DFT results

Calculations on HfMoV4 in F-43m with DFT-PBEsol yield a lowest optical phonon at the zone centre (negative if imaginary) of 165.4 cm⁻¹.

With r2SCAN+U, we obtain for Ba2CrO3F in P4/nmm, #129 an elastic constant (C11) of 193 GPa, an elastic constant (C12) of 72.2 GPa, an elastic constant (C13) of 58.5 GPa, an elastic constant (C33) of 119 GPa, an elastic constant (C44) of 30.2 GPa and an elastic constant (C66) of 78.7 GPa.

Calculations on Rb2NpTa3O12 in R-3m, #166 with DFT-r2SCAN yield an energy above hull of 33 meV/atom, a cohesive energy of 6.41 eV/atom, a density of 6.42 g/cm³ and a formation energy with spin-orbit coupling of -2.887 eV/atom.

With r2SCAN+rVV10, we obtain for BaIn2Sb in P4mm a quadrupole coupling size (In) of 99.6 MHz, a highest NQR line (In) of 16.6 MHz, a field gradient Vzz (Sb) of 4.50 ×10²¹ V/m², a field gradient's asymmetry (Sb) of 0.00, a quadrupole coupling size (Sb) of 59.1 MHz and a highest NQR line (Sb) of 17.7 MHz.

Calculations on Sc2CrN3 in C2/m with DFT-r2SCAN (remark: doubtful) yield a mean electron effective mass of 0.29 m_e.

With r2SCAN+rVV10, we obtain for CuInZrTeSe2 in Cmcm, #63 a field gradient Vzz (Cu) of -0.65 ×10²¹ V/m², a field gradient's asymmetry (Cu) of 0.98, a quadrupole coupling size (Cu) of 3.47 MHz, a highest NQR line (Cu) of 2.00 MHz, a field gradient Vzz (In) of 2.95 ×10²¹ V/m² and a field gradient's asymmetry (In) of 0.38.

Calculations on Se at the I position (Se_I) in BiI3 in P-31m, #162 with DFT-HSE06 yield a transition level above valence band (+1/-1) of 0.91 eV and a transition level below conduction band (+1/-1) of 1.97 eV.

Calculations on Sr2AlO4 in I4/mmm, #139 with DFT-r2SCAN yield a mean phonon frequency of 302 cm-1, a Debye temperature of the mean phonon frequency of 580 K, a widest phonon gap of 0 cm-1, a zero point energy of 56.2 meV/atom and an isochoric specific heat at 298 K of 0.539 J/(g K).